Formula	Symmetry	Functional	Result
hcp Mg	P63/mmc	r2SCAN	d_NN(Mg–Mg) 3.16 angstrom
tetragonal CaCl₂CuO₂Sr	I4mm	r²SCAN+U	minimum Cu–O interatomic distance 1.96 angstrom; minimum Ca–O interatomic distance 2.46 angstrom; minimum Sr–O interatomic distance 2.62 angstrom; minimum Cu–Cl interatomic distance 2.72 angstrom
gaudefroyite (B₃CCa₄Mn₃O₁₅)	-	r²SCAN+U	minimum C–O interatomic distance 1.29 angstrom; minimum B–O interatomic distance 1.38 angstrom; minimum Mn–O interatomic distance 1.88 angstrom; minimum Ca–O interatomic distance 2.33 angstrom
monoclinic BiNa₃Pu₂Se₆	C2/m	r²SCAN+rVV10	minimum Pu–Se interatomic distance 2.93 angstrom; minimum Bi–Se interatomic distance 2.94 angstrom; minimum Na–Se interatomic distance 3.00 angstrom
CoPtSn4	P4/mmm	r2SCAN	minimum Co–Sn interatomic distance 2.69 angstrom; minimum Pt–Sn interatomic distance 2.78 angstrom
CrPdAu2	Fm-3m	r2SCAN	minimum Cr–Au interatomic distance 2.78 angstrom; minimum Pd–Au interatomic distance 2.78 angstrom
orthorhombic Ag₃Ca₂Sn	Fmmm	r2SCAN	d_NN(Ag–Ag) 2.74 angstrom; minimum Ag–Sn interatomic distance 2.76 angstrom; minimum Ca–Ag interatomic distance 3.26 angstrom
monoclinic LiS₂Tl₃	C2/m	r²SCAN+rVV10	minimum Li–S interatomic distance 2.44 angstrom; minimum Tl–S interatomic distance 2.87 angstrom
orthorhombic AsFeMn	Pnma	r2SCAN	minimum Fe–As interatomic distance 2.42 angstrom; minimum Mn–As interatomic distance 2.56 angstrom
monoclinic F₆KRb₂Yb	P2₁/c	r2SCAN	minimum Yb–F interatomic distance 2.14 angstrom; minimum K–F interatomic distance 2.59 angstrom; minimum Rb–F interatomic distance 2.80 angstrom
C6H16Cl2N2Pd	Cc	r²SCAN+rVV10	minimum H–C interatomic distance 1.09 angstrom; minimum N–C interatomic distance 1.48 angstrom; minimum N–Pd interatomic distance 2.07 angstrom; minimum Pd–Cl interatomic distance 2.32 angstrom
tetragonal Ni₃Sc₂Y	P4/mmm	r2SCAN	minimum Sc–Ni interatomic distance 2.69 angstrom; minimum Y–Ni interatomic distance 2.94 angstrom
orthorhombic AuBa₂F₆	Cmce	r2SCAN	minimum Au–F interatomic distance 2.07 angstrom; minimum Ba–F interatomic distance 2.62 angstrom
monoclinic AgIrO₈S₂	C2/m	r2SCAN	minimum S–O interatomic distance 1.44 angstrom; minimum Ir–O interatomic distance 2.04 angstrom; minimum Ag–O interatomic distance 2.49 angstrom
triclinic Mn₂O₁₁P₃	P1̄	r²SCAN+U	minimum P–O interatomic distance 1.49 angstrom; minimum Mn–O interatomic distance 1.81 angstrom
triclinic C₄H₅AgN₄S₂	P1̄	r²SCAN+rVV10	minimum N–H interatomic distance 1.03 angstrom; minimum C–H interatomic distance 1.08 angstrom; minimum C–N interatomic distance 1.18 angstrom; minimum C–S interatomic distance 1.63 angstrom; minimum Ag–N interatomic distance 2.33 angstrom
AgTa2F11	Ibam	r2SCAN	minimum Ta–F interatomic distance 1.89 angstrom; minimum Ag–F interatomic distance 2.44 angstrom
monoclinic I₆In₂SnTl₂	C2/m	r²SCAN+rVV10	minimum Sn–I interatomic distance 3.18 angstrom; minimum In–I interatomic distance 3.42 angstrom; minimum Tl–I interatomic distance 3.43 angstrom
hexagonal Al₃AuGe₂Sc₃	P6̄2m	r2SCAN	minimum Al–Ge interatomic distance 2.61 angstrom; minimum Au–Al interatomic distance 2.62 angstrom; minimum Sc–Au interatomic distance 2.81 angstrom
V6IrSi	Pm-3	r2SCAN	d_NN(V–V) 2.35 angstrom; minimum V–Ir interatomic distance 2.64 angstrom; minimum V–Si interatomic distance 2.64 angstrom
rhombohedral CaCl₆In₂Mn	R3̄	r²SCAN+U+rVV10	minimum Mn–Cl interatomic distance 2.52 angstrom; minimum Ca–Cl interatomic distance 2.70 angstrom; minimum In–Cl interatomic distance 3.18 angstrom
monoclinic AgIr₃O₉	P2₁/m	r2SCAN	minimum Ir–O interatomic distance 1.87 angstrom; minimum Ag–O interatomic distance 2.21 angstrom
WMoC	P21/c	r2SCAN	minimum W–C interatomic distance 2.09 angstrom; minimum Mo–C interatomic distance 2.11 angstrom
Sc4MoRu5	P4/mmm	r2SCAN	minimum Mo–Ru interatomic distance 2.67 angstrom; minimum Sc–Ru interatomic distance 2.70 angstrom